PBEsol+DMFT gives tetragonal CoCrFe2 (I-4m2, #119) (with the lattice vectors of CrFe2Rh) a largest lasting magnetic moment of any d shell in the paramagnetic regime of 1.402 μB, a largest equal-time local magnetic moment of any d shell of 2.336 μB and a quasiparticle mass enhancement 1/Z of 2.681.
r2SCAN+rVV10 predicts that amorphous Sn57In20Si14Zn9 oxide (remark: a learned potential made the glass) has a harmonic specific heat at 500 K of 0.477 J/g·K and a harmonic specific heat at 600 K of 0.495 J/g·K.